NbNi$_{5}$Cu$_{2}$ [I4/mmm] was studied in r²SCAN, where its total spin moment equals 0.00 μB per formula unit.

Within r2SCAN+rVV10, SeO2 [P42/mbc] is found to have a total spin moment of 0.00 μB per formula unit.

AgNi [P4/mmm] was studied in LDA, where its total spin moment equals 0.29 μB per formula unit.

Within OFR2, MoSn$_{2}$S$_{4}$Se$_{2}$ [C2/m] (remark: another spin order may be lower) is found to have a total spin moment of 1.79 μB per formula unit.